Q: What does r2SCAN give for La2RuRh4B4 (Fmmm)?
A: The unit cell volume (44 atoms) is 625.7 Å³ and the volume per atom is 14.22 Å³.